Co4Li3O8 (R-3m) by r²SCAN+U -> magnetic moment per formula unit 0.00 μB
Mo3MnK4O12 (P-1) by r²SCAN+U -> total magnetic moment per formula unit 0.00 μB